Computed values

We ran r2SCAN with HSE06's shift on 81.7SnO2-18.3Al2O3 glass (mol%) (remark: a learned potential made the glass) and found that its calculated Tauc optical gap is 2.723 eV and its refractive index at 633 nm is 1.979.

When RhPtCuIn (No. 216) is calculated with DFT (r2SCAN), the formation energy is -0.34 eV per atom.

When ScZr2Ni9 (No. 123) is calculated with DFT (r2SCAN), the elastic shear modulus is 86.7 GPa, the Young's modulus is 224 GPa, the Poisson ratio is 0.29, the mass per unit volume is 8.27 g/cm3, the hydrostatic bulk modulus is 178 GPa and the elastic anisotropy (universal index) is 0.32.

We ran DFT (r2SCAN) on TlNbB2O6 (No. 33) and found that its formation energy relative to the convex hull is 0.0 meV atom⁻¹, its atomization energy per atom is 6.27 eV per atom, its mass per unit volume is 5.03 g/cm3 and its formation energy with SOC is -2.460 eV per atom.

When TiNbV4 (No. 216) is calculated with DFT (r2SCAN), the magnetic moment at the Ti site is 0.24 μ_B, the magnetic moment at the Nb site is 0.05 μ_B and the magnetic moment at the V site is 0.18 μ_B.

When FePd2Cu2 (C2/m) is calculated with DFT (r2SCAN), the saturation magnetization is 0.64 T and the spin polarization of the density of states at the Fermi level is -33 %.

When ZnRuTeO6 (No. 102) is calculated with DFT (r2SCAN), the elastic shear modulus is 98.1 GPa, the Young's modulus is 254 GPa, the Poisson ratio is 0.29, the mass per unit volume is 6.59 g/cm3, the hydrostatic bulk modulus is 203 GPa and the elastic anisotropy (universal index) is 1.3.

We ran DFT (r2SCAN) on the 119Sn Mössbauer spectrum of Ba2PtSn3 (No. 25) and found that its average isomer shift relative to CaSnO3 or SnO2 is 2.03 mm/s.